Mg₃Si₄O₁₀(O₂) (Cc, No. 9) was studied in DFT-HSE06, where its computed VBM–CBM gap equals 5.5 eV.
RbTaCl6 (R-3m) was studied in r2SCAN+rVV10, where its number of 4p electrons per rubidium atom in filled states equals 6.0, its band center ε_4p − E_VBM of occupied Rb states equals -8.97 eV, its number of 5d electrons per tantalum atom in filled states equals 3.2, its number of 3p electrons per chlorine atom in filled states equals 5.4 and its band center ε_3p − E_VBM of occupied Cl states equals -1.89 eV.
Within DFT-r2SCAN, LaHgSi (Cmcm, No. 63) is found to have an average Bader volume per La atom of 23.2 Å^3, an average Bader volume per Hg atom of 29.0 Å^3 and an average Bader volume per Si atom of 22.4 Å^3.
BiCrPoO₆ (P3̄1c, No. 163) was studied in DFT-r2SCAN, where its energy above the convex hull equals 146 meV atom⁻¹, its cohesive energy equals 4.15 eV per atom, its ρ equals 7.76 g/cm^3 and its heat of formation with spin-orbit effects included equals -1.236 eV per atom.
Within r2SCAN+rVV10, BiScTe₃ (R3m, No. 160) (temperature: 300 K) is found to have a median vg of heat-carrying phonons along the κ_max direction of 1.1 km/s and a τ_median of heat carriers along the axis of largest κ of 18 ps.
Within DFT-HSE06, BaPbO3 (Imma) is found to have a computed VBM–CBM gap of 0.5 eV.
Within r2SCAN+U, K₂UBr₂Cl₄ (C2/m, No. 12) is found to have an effective valence band density of states (300 K) of 5e+20 per cm³, an E(VB) − E(VB−1) in the spin channel of the valence-band maximum of 0.00 eV and an E_VBM − E_VBM(opposite spin) of 1.12 eV.
SiO₂(amorphous)/HfO₂(largely crystalline) with a layer of 50% Dy–50% Gd mixed oxide was studied in r2SCAN with HSE06's opening (remark: a learned potential made the glass; 4f levels left out), where its computed slab band gap equals 4.994 eV.
TbCoO3 (Pnma) was studied in r2SCAN+U, where its cv at 298 K equals 0.351 kJ/(kg K).
Within r2SCAN+SOC, VAu₄ (I4/m, No. 87) is found to have a magnetocrystalline anisotropy K of 2.51 MJ/m³ and an E_MCA of 1.3 meV per magnetic atom.
Within r2SCAN+rVV10, IrTeF7 (C2) is found to have a magnetization M of 0.0 μ_B/atom.
Within RPBE, europium iron garnet (Eu₃Fe₅O₁₂) is found to have a spin moment of europium of 6.18 μB and a spin moment of iron of 3.59 μB.
Within DFT-PBEsol, BaLa2Cd (P4mm) is found to have a basal-plane ρλ of 12.72 10⁻¹⁶ Ω m², a ρλ along the c-axis of 18.25 10⁻¹⁶ Ω m², a Poisson's ratio (Hill) of 0.249, an aggregate compressional wave velocity VP of 2.642 km/s, a S-wave velocity of the polycrystalline material of 1.527 km/s and an elastic-constant Debye temperature TD of 153.7 K.
Within PET-OMAD-S (machine-learned potential), ordered Mg₀.₅Cd₀.₂₅Zn₀.₂₅Se (P3m1, No. 156) is found to have a heat of formation of -0.9 eV per atom.
Within DFT-r2SCAN, ZrAg₃ (Pmmn, No. 59) is found to have a second-order elastic constant C44 of 40.3 GPa, a second-order elastic constant C55 of 27.3 GPa and a second-order elastic constant C66 of 29.4 GPa.
TaMo2 (Cmcm) was studied in SCAN, where its density of states within about 0.2 eV of the Fermi energy equals 0.488 states/eV per atom.
La₂PtSn₃ (Cm, No. 8) was studied in DFT-r2SCAN, where its bare Drude plasma energy equals 1.75 eV, its smallest principal Drude plasma energy ħω_p equals 1.64 eV, its lowest-energy plasmon equals 12.89 eV, its solar absorptance of an opaque sample equals 43 %, its daylight transmittance of a 10 nm film equals 23 % and its width of the hyperbolic region equals 0.00 eV.
Within DD-RSH-CAM, Mg-site Al in AgMg₂InSe₄ (Cm, No. 8) (crystallographic site 2a located at 0.74, 0, 0.09) is found to have an E(+/0) - E_VBM of 1.77 eV and a donor ionization energy (+/0) of 0.03 eV.
NaAlSnPbO₆ (R3, No. 146) was studied in DFT-HSE06, where its volume per atom equals 12 A^3/atom.
N-site S in Al₂(CN₂)₃ (R3̄c, No. 167) was studied in DFT-HSE06, where its E(+/−) - E_VBM equals 2.55 eV, its E_CBM - E(+/−) equals 1.62 eV, its E(−/3−) - E_VBM equals 4.15 eV and its E_CBM - E(−/3−) equals 0.03 eV.
Within DFT-HSE06, Cl on S's site in β-GaS (P63/mmc) is found to have an E(+/0) - E_VBM of 1.66 eV, a donor ionization energy (+/0) of 0.74 eV, an acceptor ionization energy (0/−) of 1.81 eV and an E_CBM - E(0/−) of 0.59 eV.
MgRhSi₂ (Cmcm, No. 63) was studied in DFT-r2SCAN, where its Fermi-level DOS projected onto Rh 4d orbitals (per eV per Rh atom) equals 0.28 and its Fermi-level DOS projected onto Si 3p orbitals (per eV per Si atom) equals 0.29.
Within DFT-HSE06, 29.4Ta₂O₅-52.9SiO₂-17.6Sc₂O₃ glass (mol%) (remark: a learned potential made the glass) is found to have a computed band gap including tail states of 5.030 eV.
Within r2SCAN+rVV10, LaI₂ (I4/mmm, No. 139) (remark: metallic, and in good metals electrons carry most of the heat) is found to have a B/G of 1.46, a vl of 2.87 km/s, a transverse sound velocity of 1.72 km/s, an average sound velocity of 1.90 km/s, a T_Debye of 171 K and a minimum lattice thermal conductivity κ_min of 0.32 W/m-K.
YIrO₄ (P2₁/c, No. 14) was studied in DFT-r2SCAN, where its energy above the convex hull equals 11 meV atom⁻¹, its cohesive energy equals 5.87 eV per atom, its ρ equals 7.88 g/cm^3, its heat of formation with spin-orbit effects included equals -2.131 eV per atom and its SOC-corrected cohesive energy equals 5.77 eV per atom.
Na₂BeB₂O₅ (C2/c, No. 15) was studied in DFT-r2SCAN, where its vib. free energy (50 K) equals 103 meV atom⁻¹, its vib. free energy (100 K) equals 102 meV atom⁻¹, its vib. free energy (200 K) equals 95 meV atom⁻¹, its vib. free energy (298 K) equals 82 meV atom⁻¹, its vib. free energy (600 K) equals 14 meV atom⁻¹ and its vib. free energy (1000 K) equals -126 meV atom⁻¹.
MgZrCo₂ (Fm3̄m, No. 225) was studied in DFT-PBEsol, where its heat of formation equals -0.2 eV per atom.
Ga₇P₂As₄Sb (R3m, No. 160) (at 4 GPa) was studied in DFT-r2SCAN, where its lattice parameter a equals 3.944 Å, its c-axis lattice parameter equals 67.78 Å, its ρ equals 5.301 g/cm^3, its average nearest-neighbor distance equals 2.390 Å and its average of the 4 shortest interatomic distances from the Ga site equals 2.418 Å.
Within DFT-PBEsol, LiAuCl₂ (R3̄m, No. 166) is found to have a wavenumber of the lowest-lying optical phonon at the Brillouin zone centre (negative if imaginary) of 90.19 cm-1.
the LiSCN(100) surface (Pnma, No. 62) (S termination above C) was studied in DFT-r2SCAN, where its vertical relaxation of surface sulfur (negative towards the centre of the slab) equals 0.07 Å.
SnSi₆C (P4̄2m, No. 111) ((001) plane strained biaxially by -2.4%) was studied in SCAN+rVV10, where its strain energy per atom equals 13.04 meV atom⁻¹ and its half-trace of the in-plane stress tensor (compression negative) equals -4.795 GPa.
Within GAM, Zr2Ga (P63/mmc) is found to have a wavenumber of the lowest-lying optical phonon at the Brillouin zone centre (negative if imaginary) of 94.52 cm-1.